Computed values

According to r2SCAN meta-GGA, Al4GaP5 in I-4 has a volume of the conventional unit cell (20 atoms) of 410.1 Å³.
According to DFT (PBE), Sn2CSi in R3m has a volume of the conventional unit cell (hexagonal axes) of 262.3 Å³ and a number of atoms in the cell of 12.
At the r2SCAN+rVV10 level, OSc6Sn2 in Fm-3m shows a volume of the conventional unit cell (Z = 4) of 711.4 Å³ and a volume per atom of 19.76 Å³.
According to DFT (PBEsol), Co3Pd in R-3m has a volume of the conventional unit cell (hexagonal axes) of 139.4 Å³ and a number of formula units Z of 3.
According to MEAM (force field), fcc Ir in Fm-3m has a volume of the conventional unit cell (4 atoms) of 56.62 Å³.
At the PET-OMat-S (machine-learned potential) level, Al2O3 in Pbcn shows a volume of the conventional unit cell (20 atoms) of 171.3 Å³.
At the SevenNet-0 (machine-learned potential) level, IrMgTiZn in F-43m shows a volume of the conventional unit cell of 249.1 Å³ and a number of atoms in the cell of 16.
According to rev-vdW-DF2, zinc monoxide in F-43m has a volume of the conventional unit cell of 96.93 Å³, a number of atoms in the cell of 8 and a volume per atom of 12.12 Å³.
At the PET-OMat-S (machine-learned potential) level, Ag2BaIn4Rh in R-3m shows a volume of the conventional unit cell (hexagonal axes, 24 atoms) of 601.4 Å³.
At the r2SCAN meta-GGA level, AlMoNb2 in P42/mmc shows a volume of the conventional unit cell (Z = 2) of 132.8 Å³.
At the PET-OMat-S (machine-learned potential) level, GaHg5Mn2 in Pbam (remark: not the ground state) shows a volume of the conventional unit cell of 348.2 Å³ and a number of atoms in the cell of 16.
According to DFT-LDA, SiC in P4122 has a volume of the conventional unit cell of 85.86 Å³ and a number of formula units Z of 4.
According to r2SCAN meta-GGA, Sn3Ti in P42/mnm has a volume of the conventional unit cell (Z = 4) of 400.8 Å³ and a volume per atom of 25.05 Å³.
According to r2SCAN+U, Mn2SiO5 in P-1 has a volume of the conventional unit cell of 165.6 Å³ and a number of atoms in the cell of 16.
At the HSE06 hybrid DFT level, BaIn2Pd in Cmcm shows a volume of the conventional unit cell of 454.2 Å³ and a number of formula units Z of 4.
At the r2SCAN meta-GGA level, Sn2SiO6 in P21212 shows a volume of the conventional unit cell (36 atoms) of 378.0 Å³.